Simulation summary

* Rb<sub>3</sub>TaO<sub>8</sub> (space group I-42m): r²SCAN electron DOS mass m<sub>de</sub> 2.5 m_e, N<sub>c</sub> at 300 K 1e+20 cm⁻³, energy offset of the second conduction band from the first 0.13 eV, valence-band hole effective mass 6.9 m_e, m<sub>dh</sub>* 10 m_e, valence band effective density of states N<sub>v</sub> at 300 K 8.1e+20 cm⁻³
* IrRuMgSi (space group F-43m): r²SCAN Mg–Ir nearest-neighbor distance 2.58 Å, Mg–Ru nearest-neighbor distance 2.58 Å, Ru–Si nearest-neighbor distance 2.58 Å
* Ca3Zn8In (space group R3m): r²SCAN nearest-neighbour spacing d(Zn–Zn) 2.68 Å, Zn–In nearest-neighbor distance 3.12 Å, Ca–Zn nearest-neighbor distance 3.14 Å
* CuBaF<sub>4</sub> (space group Cmc2<sub>1</sub>): r²SCAN ΔE to next VB (same spin) 0.00 eV
* C<sub>5</sub>H<sub>8</sub>O<sub>4</sub> (space group C2/c): r²SCAN+rVV10 formation energy from the elements -0.64 eV/atom
* Lu<sub>3</sub>Ba (space group P4/mmm): LDA (remark: doubtful: it includes the strain energy of another functional's geometry) formation energy from the elements 0.24 eV/atom
* SrCa2RhO6 (space group P21/c): HSE06 theoretical band gap 1.53 eV
* Cd3Ga2GeO8 (space group Cm), neutral Ga-on-Cd antisite (site 1 of 3), 28-atom cell: HSE06 theoretical largest energy gap near the Fermi level 1.872 eV, theoretical energy of the lowest unoccupied state relative to the highest occupied state 0.000 eV